DFT results

| Formula | Symmetry | System | Method | Remark | Result |
|---|---|---|---|---|---|
| tetragonal Ta5Tc4Os | P4/mmm | - | r2SCAN | - | E_above_hull 17 meV per atom; cohesive energy 7.84 eV per atom; Fermi-level density of states 0.28 per eV per atom; unrenormalized Sommerfeld coefficient γ0 6.6 mJ/(mol K²); ρ 15.49 g/cm^3; formation energy with SOC -0.553 eV per atom |
| AgCu2Se2 | P-3m1 | - | r2SCAN+rVV10 | - | E_above_hull 102 meV per atom; cohesive energy 3.43 eV per atom; Fermi-level density of states 0.49 per eV per atom; unrenormalized Sommerfeld coefficient γ0 5.80 mJ/(mol K²); ρ 6.68 g/cm^3 |
| orthorhombic VPd | Pnma | - | PBEsol+DMFT | - | linear specific heat coefficient γ 13.526 mJ/(mol K²) |
| tetragonal ZrVGe | I4/mmm | (0 0 1)-oriented surface, 7.2 Å thick film | PBEsol+DMFT | - | linear specific heat coefficient γ 8.793 mJ/(mol K²) |
| tetragonal GdZrSb | I4/mmm | - | r2SCAN+rVV10 | - | E_above_hull 0.0 meV per atom; cohesive energy 5.30 eV per atom; Fermi-level density of states 0.61 per eV per atom; unrenormalized Sommerfeld coefficient γ0 4.29 mJ/(mol K²); ρ 8.02 g/cm^3; formation energy with SOC -0.947 eV per atom |
| trigonal Pb2Bi2Se5 | P-3m1 | - | r2SCAN+rVV10 | - | heat capacity at 50 K and constant volume 127.8 J/(mol K); heat capacity at 100 K and constant volume 189.9 J/(mol K); heat capacity at 200 K and constant volume 215.1 J/(mol K); heat capacity at 298 K and constant volume 219.6 J/(mol K); heat capacity at 600 K and constant volume 223.2 J/(mol K); heat capacity at 1000 K and constant volume 224.1 J/(mol K) |
| CsTl2TeSe | P21/m | - | r2SCAN+rVV10 | - | E_above_hull 49 meV per atom; cohesive energy 2.79 eV per atom; Fermi-level density of states 0.15 per eV per atom; unrenormalized Sommerfeld coefficient γ0 1.80 mJ/(mol K²); ρ 6.52 g/cm^3; formation energy with SOC -0.626 eV per atom |
| tetragonal HfZrCO | P4/mmm | - | r2SCAN | - | S(298.15 K) 93.76 J/(mol K) |
| cubic NbCoNiAl | F-43m | - | PBEsol+DMFT | - | linear specific heat coefficient γ 18.740 mJ/(mol K²) |
| a-AlSiON (21.9 at.% Al, 18 at.% Si, 42.7 at.% O and 17.4 at.% N) | - | - | r2SCAN+rVV10 | a learned potential made the glass | vibrational entropy S_vib at room temperature 1.50 k_B per atom; vibrational zero-point energy 99.6 meV per atom |
| cubic CoAl12 | Im-3 | (0 0 1)-oriented surface, 7.4 Å thick film | PBEsol+DMFT | - | linear specific heat coefficient γ 15.63 mJ/(mol K²) |
| hexagonal SrMn2Al9 | P6/mmm | - | r2SCAN | - | E_above_hull 53 meV per atom; cohesive energy 3.58 eV per atom; Fermi-level density of states 0.27 per eV per atom; unrenormalized Sommerfeld coefficient γ0 7.7 mJ/(mol K²); ρ 3.33 g/cm^3 |